La5Te7 [C2/m] by r2SCAN+rVV10 -> states at the Fermi level per eV per atom of its element (La 5d) 0.32, states at the Fermi level per eV per atom of its element (La 4f) 0.055, states at the Fermi level per eV per atom of its element (Te 5s) 0.001, states at the Fermi level per eV per atom of its element (Te 5p) 0.020
Nb4AlSnC2 [P-6m2] by r2SCAN -> states at the Fermi level per eV per atom of its element (Nb 4d) 0.70, states at the Fermi level per eV per atom of its element (Al 3p) 0.13, states at the Fermi level per eV per atom of its element (Sn 5s) 0.13, states at the Fermi level per eV per atom of its element (Sn 5p) 0.20, states at the Fermi level per eV per atom of its element (C 2p) 0.097
Hf2Ni3Rh3 [Pmmm] by r2SCAN -> states at the Fermi level per eV per atom of its element (Hf 5d) 0.21, states at the Fermi level per eV per atom of its element (Ni 3d) 0.39, states at the Fermi level per eV per atom of its element (Rh 4d) 0.40
Co2In3Sc3Zn [P-6] by r2SCAN -> states at the Fermi level per eV per atom of its element (Sc 3d) 0.82, states at the Fermi level per eV per atom of its element (Co 3d) 0.89, states at the Fermi level per eV per atom of its element (Zn 3d) 0.008, states at the Fermi level per eV per atom of its element (In 5s) 0.025, states at the Fermi level per eV per atom of its element (In 5p) 0.49
MnSe4U [P2/m] by r2SCAN+rVV10 -> states at the Fermi level per eV per atom of its element (Mn 3d) 0.31, states at the Fermi level per eV per atom of its element (U 6d) 0.10, states at the Fermi level per eV per atom of its element (U 5f) 0.36, states at the Fermi level per eV per atom of its element (Se 4p) 0.23
Pt5AgZn4 [P4/mmm] by r2SCAN -> states at the Fermi level per eV per atom of its element (Pt 5d) 0.22, states at the Fermi level per eV per atom of its element (Ag 4d) 0.081, states at the Fermi level per eV per atom of its element (Zn 3d) 0.009
Ca2Ir3Rh [R-3m] by r2SCAN -> states at the Fermi level per eV per atom of its element (Ca 3d) 0.079, states at the Fermi level per eV per atom of its element (Rh 4d) 0.92, states at the Fermi level per eV per atom of its element (Ir 5d) 0.98
HfZrFeSi2 [C2/m] by r2SCAN -> states at the Fermi level per eV per atom of its element (Hf 5d) 0.46, states at the Fermi level per eV per atom of its element (Zr 4d) 0.60, states at the Fermi level per eV per atom of its element (Fe 3d) 0.87, states at the Fermi level per eV per atom of its element (Si 3p) 0.099
Al4CFe8 [Pmm2] by r2SCAN -> states at the Fermi level per eV per atom of its element (Fe 3d) 0.62, states at the Fermi level per eV per atom of its element (Al 3p) 0.20, states at the Fermi level per eV per atom of its element (C 2p) 0.14
C2MgSnTi4 [P-6m2] by r2SCAN -> states at the Fermi level per eV per atom of its element (Ti 3d) 0.55, states at the Fermi level per eV per atom of its element (Sn 5s) 0.015, states at the Fermi level per eV per atom of its element (Sn 5p) 0.11, states at the Fermi level per eV per atom of its element (C 2p) 0.035
Au5Cu5Pd2 [C2/m] by r2SCAN -> states at the Fermi level per eV per atom of its element (Pd 4d) 0.25, states at the Fermi level per eV per atom of its element (Cu 3d) 0.094, states at the Fermi level per eV per atom of its element (Au 5d) 0.076
AsGeS2Th4 [P2/m] by r2SCAN+rVV10 -> states at the Fermi level per eV per atom of its element (Th 6d) 0.61, states at the Fermi level per eV per atom of its element (Th 5f) 0.38, states at the Fermi level per eV per atom of its element (Ge 4s) 0.002, states at the Fermi level per eV per atom of its element (Ge 4p) 0.13, states at the Fermi level per eV per atom of its element (As 4s) 0.002, states at the Fermi level per eV per atom of its element (As 4p) 0.067
Pd2Pt6V [C2/m] by r2SCAN -> states at the Fermi level per eV per atom of its element (V 3d) 0.83, states at the Fermi level per eV per atom of its element (Pd 4d) 0.69, states at the Fermi level per eV per atom of its element (Pt 5d) 1.12
As4CaScY2 [P2/m] by r2SCAN -> states at the Fermi level per eV per atom of its element (Ca 3d) 0.21, states at the Fermi level per eV per atom of its element (Y 4d) 0.16, states at the Fermi level per eV per atom of its element (Sc 3d) 0.17, states at the Fermi level per eV per atom of its element (As 4s) 0.003, states at the Fermi level per eV per atom of its element (As 4p) 0.50
Ni3Mn2V(PO4)6 [R3] by r2SCAN+U -> states at the Fermi level per eV per atom of its element (Ni 3d) 0.41, states at the Fermi level per eV per atom of its element (Mn 3d) 0.81, states at the Fermi level per eV per atom of its element (V 3d) 0.084, states at the Fermi level per eV per atom of its element (P 3p) 0.012, states at the Fermi level per eV per atom of its element (O 2p) 0.26
Bi2Cu2ScO4Te2 [I4/mmm] by r2SCAN+rVV10 -> states at the Fermi level per eV per atom of its element (Te 5p) 0.54
IrCuB [Fdd2] by r2SCAN -> states at the Fermi level per eV per atom of its element (Ir 5d) 0.21, states at the Fermi level per eV per atom of its element (Cu 3d) 0.053, states at the Fermi level per eV per atom of its element (B 2p) 0.11
CuGe2IrSr [I-4m2] by r2SCAN -> states at the Fermi level per eV per atom of its element (Sr 4d) 0.37, states at the Fermi level per eV per atom of its element (Ir 5d) 0.69, states at the Fermi level per eV per atom of its element (Cu 3d) 0.16, states at the Fermi level per eV per atom of its element (Ge 4s) 0.046, states at the Fermi level per eV per atom of its element (Ge 4p) 0.38
Cu2O5Sr2 [Ima2] by r2SCAN -> states at the Fermi level per eV per atom of its element (Sr 4d) 0.009, states at the Fermi level per eV per atom of its element (Cu 3d) 0.37, states at the Fermi level per eV per atom of its element (O 2p) 0.25
Ca2Al [Pnma] by r2SCAN -> states at the Fermi level per eV per atom of its element (Ca 3d) 0.48, states at the Fermi level per eV per atom of its element (Al 3p) 1.10
AgPd4Sr [F-43m] by r2SCAN -> states at the Fermi level per eV per atom of its element (Sr 4d) 0.32, states at the Fermi level per eV per atom of its element (Pd 4d) 0.64, states at the Fermi level per eV per atom of its element (Ag 4d) 0.024
HPaRh3 [Pm-3m] by r2SCAN -> states at the Fermi level per eV per atom of its element (Pa 6d) 0.14, states at the Fermi level per eV per atom of its element (Pa 5f) 0.21, states at the Fermi level per eV per atom of its element (Rh 4d) 0.99, states at the Fermi level per eV per atom of its element (H 1s) 0.007
Y8Zn2S [C2/m] by r2SCAN -> states at the Fermi level per eV per atom of its element (Y 4d) 0.60, states at the Fermi level per eV per atom of its element (Zn 3d) 0.009, states at the Fermi level per eV per atom of its element (S 3p) 0.023
A15 Mo3Ge [Pm-3n] by r2SCAN -> states at the Fermi level per eV per atom of its element (Mo 4d) 0.55, states at the Fermi level per eV per atom of its element (Ge 4s) 0.008, states at the Fermi level per eV per atom of its element (Ge 4p) 0.10
Cu2LaRh [Pmmn] by r2SCAN -> states at the Fermi level per eV per atom of its element (La 5d) 0.62, states at the Fermi level per eV per atom of its element (La 4f) 0.065, states at the Fermi level per eV per atom of its element (Rh 4d) 0.29, states at the Fermi level per eV per atom of its element (Cu 3d) 0.091
YCuSi [P63/mmc] by r2SCAN -> states at the Fermi level per eV per atom of its element (Y 4d) 0.81, states at the Fermi level per eV per atom of its element (Cu 3d) 0.069, states at the Fermi level per eV per atom of its element (Si 3p) 0.16
In4PdRh3 [R-3m] by r2SCAN -> states at the Fermi level per eV per atom of its element (Rh 4d) 1.08, states at the Fermi level per eV per atom of its element (Pd 4d) 0.58, states at the Fermi level per eV per atom of its element (In 5s) 0.050, states at the Fermi level per eV per atom of its element (In 5p) 0.37
Sc2Zn [Cmcm] by r2SCAN -> states at the Fermi level per eV per atom of its element (Sc 3d) 1.22, states at the Fermi level per eV per atom of its element (Zn 3d) 0.023
Ca3Fe2Cu2As4 [P2/c] by r2SCAN -> states at the Fermi level per eV per atom of its element (Ca 3d) 0.11, states at the Fermi level per eV per atom of its element (Fe 3d) 0.62, states at the Fermi level per eV per atom of its element (Cu 3d) 0.077, states at the Fermi level per eV per atom of its element (As 4s) 0.004, states at the Fermi level per eV per atom of its element (As 4p) 0.12
BaGa2InZn [Imm2] by r2SCAN -> states at the Fermi level per eV per atom of its element (Ba 5d) 0.43, states at the Fermi level per eV per atom of its element (Zn 3d) 0.011, states at the Fermi level per eV per atom of its element (In 5s) 0.070, states at the Fermi level per eV per atom of its element (In 5p) 0.35, states at the Fermi level per eV per atom of its element (Ga 4s) 0.050, states at the Fermi level per eV per atom of its element (Ga 4p) 0.39
Ba3SmIr2O9 [P63/mmc] by r2SCAN -> states at the Fermi level per eV per atom of its element (Ba 5d) 0.045, states at the Fermi level per eV per atom of its element (Sm 5d) 0.020, states at the Fermi level per eV per atom of its element (Ir 5d) 1.03, states at the Fermi level per eV per atom of its element (O 2p) 0.21
RuScZn4 [F-43m] by r2SCAN -> states at the Fermi level per eV per atom of its element (Sc 3d) 0.43, states at the Fermi level per eV per atom of its element (Ru 4d) 1.40, states at the Fermi level per eV per atom of its element (Zn 3d) 0.017